Computed values

- triclinic RbGeNbS5 (space group P-1): r²SCAN+rVV10 principal EFG component Vzz at the Rb site 2.22 ×10²¹ V/m², Rb-site field-gradient asymmetry parameter 0.23, absolute value of eQV_zz/h at the rubidium nucleus 7.15 MHz, highest zero-field quadrupole resonance frequency of the Rb nuclei 3.61 MHz, principal EFG component Vzz at the Ge site 5.19 ×10²¹ V/m², Ge-site field-gradient asymmetry parameter 0.73
- Ta4BSe5 (space group C2/m): DFT-r2SCAN principal EFG component Vzz at the B site -0.46 ×10²¹ V/m², B-site field-gradient asymmetry parameter 0.28, absolute value of eQV_zz/h at the boron nucleus 0.447 MHz, highest zero-field quadrupole resonance frequency of the B nuclei 0.226 MHz